Computed values

formula & symmetry & theory & threshold energy for direct absorption of 1 per micrometer [eV] & calculated absorption onset relative to the band gap [eV] & threshold energy for direct absorption of 10 per micrometer [eV] & direct contribution to the absorption coefficient at 589 nm [per μm] & theoretical maximum power conversion efficiency of a 0.5 μm thick solar cell from direct absorption [%] \\
\hline
BaSrFe$_4$O$_8$ & P$\bar{3}$1m & r²SCAN+U shifted to the HSE06 gap & 4.76 & 0.01 & 4.83 & 0.00 & 0.0 \\